First-principles data

At the r²SCAN+rVV10 level, Tl3(SO4)F (space group Fm-3m) shows an E_f of -1.48 eV atom⁻¹.

According to r²SCAN+rVV10, MoBeZn2N4 (space group I-4) has an E_f of -0.57 eV atom⁻¹.

At the DFT-r2SCAN level, CrLi3Cs2O4 (space group Ibam) shows an E_f of -1.75 eV atom⁻¹.

In experiments on PtK2Cl6 (Fm-3m), the formation enthalpy is -1259 kJ/mol (298.15 K). At the PET-OMat-S (machine-learned potential) level, antifluorite PtK2Cl6 shows an E_f of -1.41 eV atom⁻¹.

At the r²SCAN+rVV10 level, ordered Sr0.5Ca0.5IBr (space group C2/m) shows an E_f of -2.10 eV atom⁻¹.

According to r²SCAN+rVV10, half-Heusler MgNiSb (space group F-43m) has an E_f of -0.43 eV atom⁻¹.

According to r²SCAN+rVV10, LuKF4 (space group Cmcm) has an E_f of -3.92 eV atom⁻¹.

According to r²SCAN+rVV10, Sr2ScAlO5 (space group Ima2) has an E_f of -3.46 eV atom⁻¹.

According to r²SCAN+rVV10, AcNaSe2 (space group P-3m1) has an E_f of -1.92 eV atom⁻¹.

At the optB86b-vdW level, GeAs2Te4 (space group R-3m) shows an E_f of -0.03 eV atom⁻¹.

According to PBE+D3, In2GaP3 (space group I-4m2) has an E_f of -0.31 eV atom⁻¹.

At the r²SCAN+rVV10 level, Pd3HgTe2 (space group P-3m1) shows an E_f of -0.19 eV atom⁻¹.

At the DFT-r2SCAN level, TlCs2AsTe (space group C2/m) shows an E_f of -0.68 eV atom⁻¹.

At the r²SCAN+rVV10 level, CrSCl (space group I41md) shows an E_f of -1.01 eV atom⁻¹.

At the r²SCAN+D4 level, Ag4SO4 (space group I-4) shows an E_f of -0.74 eV atom⁻¹.

At the DFT-PBE level, Ti3Ni3GaSi2 (space group P-62m) shows an E_f of -0.71 eV atom⁻¹.

At the DFT-r2SCAN level, Os3ReSi3P (space group R3) shows an E_f of -0.32 eV atom⁻¹.

According to DFT-PBEsol, CoNpB4 (space group Pbam) has an E_f of -0.45 eV atom⁻¹.

According to DFT-r2SCAN, Ni3MgSr2N3 (space group Amm2) has an E_f of -0.53 eV atom⁻¹.

At the r²SCAN+rVV10 level, Cu2AgKCl4 (space group I222) shows an E_f of -1.03 eV atom⁻¹.

At the DFT-PBEsol level, V3Te4 (space group C2/m) shows an E_f of -0.32 eV atom⁻¹.

According to r²SCAN+rVV10, TlKC4 (space group Immm) has an E_f of -0.03 eV atom⁻¹.

According to r²SCAN+rVV10, Tl2Cu2SnSe4 (space group P42/mcm) has an E_f of -0.29 eV atom⁻¹.

According to DFT-r2SCAN, LaBiI2F (space group P-3m1) has an E_f of -2.16 eV atom⁻¹.

At the DFT-HSE06 level, pyrochlore Sn2Lu2O7 shows an E_f of -2.61 eV atom⁻¹.

According to r²SCAN+rVV10, ZnNa2Cl4 (space group I-42d) has an E_f of -1.83 eV atom⁻¹.

According to DFT-r2SCAN, Bi2Mn2Ca3Te2 (space group R-3m) has an E_f of -1.08 eV atom⁻¹.

At the PBE0 level, AlLi2NaF6 (space group Pna21) shows an E_f of -3.33 eV atom⁻¹.

At the r²SCAN+rVV10 level, PtPdBr4 (space group C2/c) shows an E_f of -0.35 eV atom⁻¹.

According to DFT-HSE06, TlLi2Sb (space group Fm-3m) has an E_f of -0.47 eV atom⁻¹.

At the r²SCAN+rVV10 level, Sn17In2 (space group P1) shows an E_f of 0.08 eV atom⁻¹.

At the DFT-r2SCAN level, Al2PAs (space group I-42d) (remark: doubtful: it includes the strain energy of another functional's geometry) shows an E_f of -0.69 eV atom⁻¹.